First-principles data

Within PW91, KErH₂ (space group P3̄m1) (remark: another spin order may be lower) is found to have a total spin moment of 3.0 μB per formula unit.

Within r2SCAN+U, AgNiF6 (space group R-3) is found to have a net moment per formula unit of 1.00 μB.

La8IrAs3Te4 (space group R-3m) was studied in r2SCAN+rVV10, where its magnetic moment equals 2.26 μB per formula unit.

Within r2SCAN+U, CoFeInO₄ (space group R3m) is found to have a net magnetisation of 0.00 μB per formula unit.

TlInSiS4 (space group I222) was studied in r2SCAN+rVV10, where its total magnetization per formula unit equals 0.00 μ_B.

Sc3In2Ga (space group P4/mmm) was studied in r2SCAN, where its net moment equals 0.00 μB/formula unit.

Within r2SCAN, Ti2Cu5In (space group R-3m) is found to have a magnetic moment of 0.00 μB/formula unit.

ZrMn₂P₂ (space group I4/mmm) was studied in r2SCAN, where its magnetic moment per formula unit equals 0.00 μB.

hexagonal FeGe (space group P6/mmm) was studied in BEEF-vdW (remark: in its own antiferromagnetic order), where its total spin moment equals 0.00 μB/formula unit.

NiCuBi (space group Fm-3m) was studied in r2SCAN+rVV10, where its net magnetisation equals 0.00 μB per formula unit.

MnIr₂ (space group Cmmm) was studied in LDA (VWN) (remark: other calculations of this phase find no net moment), where its magnetic moment equals 2.23 μB per formula unit.

Cr₂UO₆ (space group P3̄1m) was studied in r2SCAN+rVV10, where its magnetic moment equals 0.00 μB per formula unit.